Compound	Space group	Theory	Shear modulus [GPa]	Young's modulus [GPa]	Poisson ratio	Density [g/cm³]	Hydrostatic bulk modulus [GPa]	Universal anisotropy index
hexagonal YFe$_{3}$	P6$_{3}$/mmc, #194	r²SCAN	54.3	140	0.29	6.74	111	0.09